Computed values

Q: What does r2SCAN give for hexagonal Ti2Ta (space group P6/mmm, no. 191)?
A: The nearest neighbours (Ta–Ta) is 2.73 Å and the nearest neighbours (Ti–Ti) is 2.73 Å.